Computed values

Task: estimate the MACE-MPA-0 (machine-learned potential) result for Al2PAs (P3m1).
Answer: cell volume 176.8 Å³, number of formula units Z 2 and volume per atom 22.10 Å³

Q: What does PBEsol give for Y$_3$Ga$_2$Al$_2$N$_7$ (yttrium gallium aluminum nitride) (#160)?
A: The unit-cell volume (hexagonal axes) is 470.1 Å³ and the number of atoms in the cell is 42.

Q: What does PET-OMAD-S (machine-learned potential) give for Ag$_2$ZnGeSe$_4$ (#121)?
A: The cell volume V (16 atoms) is 387.7 Å³ and the volume per atom is 24.23 Å³.

Task: estimate the r2SCAN result for Na$_2$NiN (sodium nickel nitride) (#13).
Answer: unit cell volume (16 atoms) 240.8 Å³ and volume per atom 15.05 Å³